Simulation summary

Zr$_{4}$TiNb$_{3}$Ge$_{4}$ (I$\bar{4}$2m) by DFT-r2SCAN (remark: doubtful) → formation energy referenced to the P4/nmm phases of ZrTiGe and ZrNbGe -1.864 meV atom⁻¹